Simulation summary

[strained cells' stresses (r2SCAN)] Zn4GeO6 (space group I-42d), temperature: 300, bands: hse06, carriers: electrons, doping: 19: longitudinal elastic modulus (AMSET input) = 164 GPa
[strained cells' stresses (r2SCAN+rVV10)] Ga5AuTe8 (space group P-42m), temperature: 600, bands: hse06, carriers: holes, doping: 19: longitudinal elastic modulus (AMSET input) = 65 GPa
[strained cells' stresses (r2SCAN)] ZnSb2 (space group P21/c), temperature: 900, bands: hse06, carriers: electrons, doping: 19: longitudinal elastic modulus (AMSET input) = 77 GPa